Calculated properties

In2AlSb3 (P3m1) was studied in PBE+D4, where its unit cell volume equals 197.3 Å³, its number of formula units Z equals 1 and its volume per atom equals 32.88 Å³.

Within DFT-PBE, Co (Fm-3m) is found to have a volume of the conventional unit cell (4 atoms) of 43.54 Å³.

Cr3Hf2Ta3C8 (P2/m) was studied in MACE-MPA-0 (machine-learned potential), where its unit-cell volume (Z = 1) equals 165.7 Å³.

Sr$_{3}$Cd (Fm$\bar{3}$m) was studied in PET-OMAD-S (machine-learned potential), where its conventional cell volume (16 atoms) equals 618.9 Å³.

PtAuZn (I4mm) was studied in HISS, where its unit cell volume equals 91.93 Å³ and its number of formula units Z equals 2.

La$_{2}$ZnPtO$_{6}$ (C2/m) was studied in DFT-PBEsol, where its cell volume V (Z = 2) equals 247.7 Å³.

K$_{2}$Pd$_{3}$As (R$\bar{3}$m) was studied in DFT-r2SCAN, where its unit cell volume (hexagonal axes, Z = 3) equals 354.6 Å³.

Within DFT-PBEsol, Ba2TiPbO6 (P4/mmm) is found to have a cell volume of 142.0 Å³ and a number of atoms in the cell of 10.